Simulation summary

L10 AuCu (P4/mmm)
functional: PBE+SOC
density of states within about 0.2 eV of the Fermi energy: 0.283 states/eV per atom
average vF: 9.367 10⁵ m/s

rhombohedral aluminum trihydride (R-3c, no. 167), (11-20) facet, d_slab = 11.2 Å
functional: PBE
surface ionisation energy: 6.6 eV

scheelite-type strontium molybdate(VI)
functional: r2SCAN
volumetric mass density: 4.69 g/cm3
E_compound − E_competing phases: -263 meV/atom
cohesive energy: 5.90 eV atom⁻¹
experiment: density 4.662 g/cm³ (scheelite)

tetragonal FeBa2O4 (I4/mmm, no. 139)
functional: r²SCAN+U
formation enthalpy: -2.4 eV atom⁻¹